DFT results

* Hf3Ni4Ge4 in Immm, (011) surface: DFT (r2SCAN) non-dissociative NH₃ adsorption energy with the r2SCAN functional -1.45 eV